Calculated properties

At the r²SCAN+SOC level, holes in ordered Mg₀.₅Cd₀.₅O [R3̄m] shows a thermopower at 300 K for a doping level of 1e+18 cm⁻³ of 790 uV/K, a thermopower at 300 K for a doping level of 1e+19 cm⁻³ of 592 uV/K, a thermopower at 300 K for a doping level of 1e+20 cm⁻³ of 394 uV/K and a thermopower at 300 K for a doping level of 1e+21 cm⁻³ of 200 uV/K.

At the HSE06+SOC level, holes in PdLaAs [P6₃/mmc] shows a thermopower at 300 K for a doping level of 1e+18 cm⁻³ of -9 uV/K and a thermopower at 300 K for a doping level of 1e+19 cm⁻³ of -8 uV/K.

At the r²SCAN+SOC level, holes in Ga₂Sr₃N₄ [Pnna] shows a thermopower at 300 K for a doping level of 1e+18 cm⁻³ of 752 uV/K, a thermopower at 300 K for a doping level of 1e+19 cm⁻³ of 554 uV/K, a thermopower at 300 K for a doping level of 1e+20 cm⁻³ of 356 uV/K and a thermopower at 300 K for a doping level of 1e+21 cm⁻³ of 162 uV/K.

At the r²SCAN+SOC level, holes in InTe2Se [P21/m] (remark: The undoped crystal's own electrons and holes change the coefficient by 10 μV/K or more up to 10²¹ per cm³ at 300 K, up to 10²¹ at 600 K and up to 10²¹ at 900 K, and the second set's often at heavier doping and lower temperature too. Those values, of which some even have their sign reversed, hang on the overlap, and on giving electrons and holes the same relaxation time. r2SCAN can close a real gap) shows a thermopower at 300 K for a doping level of 1e+18 cm⁻³ of 0 uV/K, a thermopower at 300 K for a doping level of 1e+19 cm⁻³ of 0 uV/K and a thermopower at 300 K for a doping level of 1e+21 cm⁻³ of -1 uV/K.